Calculated properties

formula, space group, system, theory, remark, result
USi3, Pm-3m, -, r2SCAN, without LO-TO splitting, highest zone-center phonon 310 cm-1
BaMg2Bi2(0001) [P-3m1] with a RbYS2(0001) [R-3m] overlayer, -, -, r2SCAN+rVV10 with HSE06 band edges, -, conduction offset (film less substrate) 2.80 eV
ZnGa3Sn, P21/m, -, r2SCAN, -, states at the Fermi level per eV per atom of its element (Zn 3d) 0.011; states at the Fermi level per eV per atom of its element (Ga 4s) 0.077; states at the Fermi level per eV per atom of its element (Ga 4p) 0.31; states at the Fermi level per eV per atom of its element (Sn 5s) 0.060; states at the Fermi level per eV per atom of its element (Sn 5p) 0.31
Zr4TaAl3, I4/mcm, (101)-oriented surface, r2SCAN, -, work function 3.69 eV